Computed values

compound; symmetry; functional; result
Y-Fe-Ni compound Y₂Fe₃Ni; R-3m, No. 166; r²SCAN; "NN Fe–Fe separation 2.58 Å; nearest-neighbour bond length d(Fe–Ni) 2.61 Å; nearest-neighbour bond length d(Y–Ni) 3.02 Å"
Sc2HfZr; R3m; r²SCAN; "nearest-neighbour bond length d(Sc–Hf) 3.16 Å; nearest-neighbour bond length d(Sc–Zr) 3.22 Å"
lutetium ruthenium germanide LuRuGe; Pnma, No. 62; r²SCAN; "nearest-neighbour bond length d(Ru–Ge) 2.50 Å; nearest-neighbour bond length d(Lu–Ru) 2.89 Å"
rubidium silver tantalum bromide RbAg₂TaBr₈; P-1, No. 2; r2SCAN+rVV10; "nearest-neighbour bond length d(Ta–Br) 2.50 Å; nearest-neighbour bond length d(Ag–Br) 2.62 Å; nearest-neighbour bond length d(Rb–Br) 3.42 Å"
yttrium scandium gold oxide YSc₂AuO; P4/mmm, No. 123; r²SCAN; "nearest-neighbour bond length d(Sc–O) 2.19 Å; nearest-neighbour bond length d(Y–O) 2.33 Å; nearest-neighbour bond length d(Y–Au) 3.10 Å"
TaNbW2B4; Pmm2; r²SCAN; "NN B–B separation 1.87 Å; nearest-neighbour bond length d(W–B) 2.35 Å; nearest-neighbour bond length d(Ta–B) 2.36 Å; nearest-neighbour bond length d(Nb–B) 2.37 Å"
lanthanum nickel carbide La₈Ni₂C; C2/m, No. 12; r²SCAN; "nearest-neighbour bond length d(La–C) 2.61 Å; nearest-neighbour bond length d(La–Ni) 2.76 Å"
Cr-Mn-Ga compound Cr₃Mn₂Ga₂; R-3m, No. 166; r²SCAN; "nearest-neighbour bond length d(Cr–Mn) 2.52 Å; nearest-neighbour bond length d(Mn–Ga) 2.62 Å"
zirconium manganese iron phosphide ZrMnFeP₂; I-4m2, No. 119; r²SCAN; "nearest-neighbour bond length d(Fe–P) 2.18 Å; nearest-neighbour bond length d(Mn–P) 2.18 Å; nearest-neighbour bond length d(Zr–P) 2.92 Å"
thallium calcium iodide TlCa₃I₈; R-3m, No. 166; r2SCAN+rVV10; "nearest-neighbour bond length d(Ca–I) 3.13 Å; nearest-neighbour bond length d(Tl–I) 3.20 Å"
C₁₅H₉Br₃N₂O₄S; P-1, No. 2; r2SCAN+rVV10; nearest-neighbour bond length d(C–Br) 1.89 Å
Na2BaBr4; Cmcm; r2SCAN+rVV10; "nearest-neighbour bond length d(Na–Br) 2.84 Å; nearest-neighbour bond length d(Ba–Br) 3.20 Å"
lanthanum silver fluoride LaAg₅F₈; I-4m2, No. 119; r²SCAN; "nearest-neighbour bond length d(Ag–F) 2.35 Å; nearest-neighbour bond length d(La–F) 2.38 Å"
zirconium indium nitride Zr₂InN; R-3m, No. 166; r²SCAN; "nearest-neighbour bond length d(Zr–N) 2.27 Å; nearest-neighbour bond length d(Zr–In) 3.13 Å"
strontium calcium chromium fluoride SrCaCrF₇; Pnma, No. 62; r2SCAN+U; "nearest-neighbour bond length d(Cr–F) 1.88 Å; nearest-neighbour bond length d(Ca–F) 2.26 Å; nearest-neighbour bond length d(Sr–F) 2.43 Å"
Sr-Ga-Sn compound Sr₃Ga₂Sn₂; Immm, No. 71; r²SCAN; "NN Ga–Ga separation 2.42 Å; nearest-neighbour bond length d(Ga–Sn) 2.71 Å; nearest-neighbour bond length d(Sr–Ga) 3.41 Å"